ZnAgK$_{2}$Br$_{5}$ (Cmc2$_{1}$) was studied in r2SCAN+rVV10, where its energy above hull equals 24 meV/atom, its cohesive energy equals 2.88 eV/atom and its density equals 4.14 g/cm³.
Within r2SCAN+U, RhFe$_{2}$Ba$_{3}$O$_{9}$ (P$\bar{3}$m1) is found to have a shear modulus of 69.7 GPa, a Young's modulus of 179 GPa, a Poisson ratio of 0.29, a density of 6.53 g/cm³, a hydrostatic bulk modulus of 140 GPa and a universal anisotropy index of 0.84.
Within HISS, Ba4MgZn (P4/mmm) is found to have a computed band gap of 0.0 eV.
AgCrO2F2 (P21/m) (at 300 K) was studied in r2SCAN+U, where its median speed (heat carriers along the best direction) equals 2.0 km/s and its median lifetime (heat carriers along the best direction) equals 0.82 ps.
Within r²SCAN, CrPdO$_{2}$ (R$\bar{3}$m) is found to have a volume of 11 Å³ per atom.
Within r2SCAN+U, spinel Ni$_{3}$O$_{4}$ is found to have a wavelength (dip in reflectance) of 400 nm and a reflectance (dip in reflectance) of 12 %.
double-layer LiSbO$_{2}$ was studied in r2SCAN+rVV10 (remark: this method failed a lab check: normal stiffness), where its normal stiffness equals 48.0 GPa/nm.
Within r²SCAN, NbTiMo2 (Imm2) (on the lattice of NbWMo2) is found to have a phonon-limited resistivity at 300 K of 15 μΩ cm.
Sb$_{3}$Te$_{2}$S (P$\bar{3}$m1) was studied in vdW-DF-cx, where its magnetic moment equals 0.0 μB per atom.
ZrZnCu$_{2}$S$_{4}$ (I$\bar{4}$2m) was studied in r²SCAN, where its largest Pockels coefficient equals 3.94 pm/V, its largest n3r equals 92.2 pm/V and its largest n3r over the permittivity along the field equals 8.17 pm/V.
C$_{12}$H$_{11}$Br$_{2}$NO$_{2}$ (P$\bar{1}$) was studied in r2SCAN+rVV10, where its electrons per atom (filled shells, N 2p) equals 3.6, its band centre from the valence band top (filled shells, N 2p) equals -5.78 eV, its electrons per atom (filled shells, Br 4p) equals 5.0 and its band centre from the valence band top (filled shells, Br 4p) equals -3.31 eV.
Within PBEsol+SOC, PtSrAs (P6$_{3}$/mmc) is found to have a highest phonon energy of 29 meV.